First-principles data

Ba2ScAsO6 (Fm-3m), F_{O} center, 1 in 24 by r2SCAN+rVV10 => substitution energy -0.10 eV
In8N3As5 (Pmm2), P_{As} center (site 1 of 3), 1 in 10 by r2SCAN+D3(BJ) => substitution energy 0.05 eV
Ir-Pd-Al compound IrPd3Al4 (R3), Pt_{Ir} center, 1 in 4 by optB88-vdW (remark: doubtful: it includes the strain energy of another functional's geometry) => substitution energy -0.49 eV
L12 PtNi3, Ga_{Ni} center, 1 in 24 by r2SCAN => substitution energy -1.02 eV
beryllium zinc telluride (Be2ZnTe3) (Cc), Cu_{Zn} center, 1 in 6 by r2SCAN+SOC (remark: doubtful: it includes the strain energy of another functional's geometry) => substitution energy 1.28 eV
palladium selenide (Pd3Se) (Cmcm), N_{Se} center, 1 in 8 by r2SCAN-L (remark: doubtful: it includes the strain energy of another functional's geometry) => substitution energy 2.52 eV
Sr2GeSe4 (Ama2), Cl substituting for Se (3-fold site), 1 in 16 by PBEsol => substitution energy -0.25 eV
CsCl-type VRu, Co_{V} center, 1 in 16 by PBEsol => substitution energy 0.12 eV
Rb2Mg3GeP4 (C222), Si substituting for P, 1 in 16 by PBEsol => substitution energy 2.21 eV
GeSbTe3, Se substituting for Sb in a sheet, 1 in 8 by HSE06 (remark: doubtful: it includes the strain energy of another functional's geometry) => substitution energy 1.06 eV
Pb2Sn2SeTe3 (P1), Cl_{Se} center, 1 in 4 by optB88-vdW (remark: doubtful: it includes the strain energy of another functional's geometry) => substitution energy -0.43 eV
Mg-Sc-Ir compound MgSc6Ir5 (C2/m), Rh_{Ir} center (site 1 of 3), 1 in 10 by BEEF-vdW (remark: doubtful: it includes the strain energy of another functional's geometry) => substitution energy 0.19 eV